We ran PET-OMat-S (machine-learned potential) on barium zirconium trisulfide (BaZrS3) in P3m1 and found that its cell volume V (Z = 1) is 129.3 Å³.

We ran GGA-PBEsol on Ba5Pt2Ga2O5 in I4/mmm and found that its cell volume V (28 atoms) is 553.0 Å³ and its volume per atom is 19.75 Å³.

When AuAlTe2 in I-42d is calculated with PET-OMat-S+D3(BJ) (machine-learned potential), the cell volume V is 473.4 Å³ and the number of atoms in the cell is 16.

We ran r2SCAN+rVV10 on PtIrBr7 in C2/m and found that its cell volume V is 968.0 Å³ and its number of formula units Z is 4.

When InBPSb in P3m1 is calculated with PET-OMAD-S (machine-learned potential), the cell volume V (4 atoms) is 85.62 Å³.

We ran MACE-MPA-0 (machine-learned potential) on Nb2Sn in I4/mmm and found that its cell volume V is 116.5 Å³ and its number of formula units Z is 2.

When BaInVF6 in P312 is calculated with SevenNet-l3i5 (machine-learned potential), the cell volume V is 194.3 Å³, the number of atoms in the cell is 9 and the volume per atom is 21.59 Å³.

When W6AlSiC4 in P-6m2 is calculated with PET-OMat-S (machine-learned potential), the cell volume V (Z = 1) is 147.8 Å³.

We ran MACE-MPA-0 (machine-learned potential) on LaY3Fe4C4 in I4mm and found that its cell volume V is 353.9 Å³, its number of formula units Z is 2 and its volume per atom is 14.75 Å³.

We ran MACE-MPA-0 (machine-learned potential) on SrCaZr2O6 in P4/mmm and found that its cell volume V is 145.9 Å³ and its number of formula units Z is 1.

When HfPtVS6 in P-31c is calculated with r2SCAN+D3(BJ), the cell volume V (18 atoms) is 357.0 Å³.

We ran PET-OMat-S (machine-learned potential) on MnZn3 in P6_3/mmc and found that its cell volume V is 112.2 Å³ and its number of formula units Z is 2.

When strontium indium oxide (SrIn2O4) in I4/mmm is calculated with rev-vdW-DF2, the cell volume V (Z = 2) is 196.1 Å³ and the volume per atom is 14.01 Å³.

When KRbAl2O4 in I-4 is calculated with r2SCAN+D3(BJ), the cell volume V (16 atoms) is 235.9 Å³.

When BaSrIrO4 in I4mm is calculated with r²SCAN, the cell volume V is 206.0 Å³ and the number of formula units Z is 2.

When Rb2KTaNb2O9 in P3m1 is calculated with r²SCAN, the cell volume V (15 atoms) is 199.9 Å³ and the volume per atom is 13.32 Å³.

When Dy2Tl in P6_3/mmc is calculated with GGA-PBE, the cell volume V (Z = 2) is 170.5 Å³.

When SrHgO2 in R-3m is calculated with SG4, the cell volume V (hexagonal axes, Z = 3) is 242.6 Å³ and the volume per atom is 20.22 Å³.

When NaCuNb2S4 in P3m1 is calculated with r2SCANh, the cell volume V is 136.0 Å³ and the number of atoms in the cell is 8.

When MoVC2 in R3m is calculated with GGA-PBEsol, the cell volume V (hexagonal axes, Z = 3) is 141.7 Å³.

We ran r²SCAN on Rb5ZnGeBr3 in P2_1/m and found that its cell volume V (Z = 2) is 811.4 Å³.

When Pt2AuGa3 in C2 is calculated with GGA-PBEsol, the cell volume V is 207.8 Å³, the number of formula units Z is 2 and the volume per atom is 17.32 Å³.

When TiF2Cl2 in Cmmm is calculated with r2SCAN+D3(BJ), the cell volume V is 224.6 Å³ and the number of atoms in the cell is 10.

When TiVO4 in Cmc2_1 is calculated with r2SCAN+rVV10, the cell volume V is 556.8 Å³, the number of formula units Z is 8 and the volume per atom is 11.60 Å³.